{"compound": "cadmium pyrovanadate (Cd2V2O7)", "space_group": "P-31m, No. 162", "method": "a learned potential, harmonic, on a structure that the potential relaxed and DFT didn't", "ratio of the lowest phonon gap's upper edge to its lower (1 if there is no gap) by a learned potential": 1.06, "zero-point energy by a learned potential [meV per atom]": 67.8, "vibrational entropy at 298 K by a learned potential [J/(mol K)]": 243}
{"compound": "Ac3RuIr2Sn3", "space_group": "P-62m, No. 189", "method": "PBEsol, harmonic", "ratio of the lowest phonon gap's upper edge to its lower (1 if there is no gap) by PBEsol": 1.09, "zero-point energy by PBEsol [meV per atom]": 18.7, "vibrational entropy at 298 K by PBEsol [J/(mol K)]": 405.0}